DFT results

Task: estimate the r2SCAN+rVV10 result for As3La4Se (#13).
Answer: energy above hull 0.0 meV/atom, cohesive energy 5.59 eV/atom, states at Fermi level 0.27 per eV per atom, unenhanced Sommerfeld coefficient 5.12 mJ/(mol K²) and density 6.13 g/cm³

Q: What does r2SCAN+U+rVV10 give for AgBr6K2Mn (#12)?
A: The energy above hull is 25 meV/atom, the states at Fermi level is 0.12 per eV per atom, the unenhanced Sommerfeld coefficient is 2.9 mJ/(mol K²) and the density is 4.12 g/cm³.

Q: What does r2SCAN give for Co2RhS4 (#12)?
A: The energy above hull is 92 meV/atom, the cohesive energy is 4.30 eV/atom, the states at Fermi level is 0.33 per eV per atom, the unenhanced Sommerfeld coefficient is 5.53 mJ/(mol K²) and the density is 5.63 g/cm³.

Task: estimate the r2SCAN+rVV10 result for Ba4PtCu (P2/m).
Answer: energy above hull 67 meV/atom, cohesive energy 3.49 eV/atom, states at Fermi level 0.78 per eV per atom, unenhanced Sommerfeld coefficient 10.98 mJ/(mol K²), density 4.99 g/cm³ and formation energy with spin-orbit coupling -0.271 eV/atom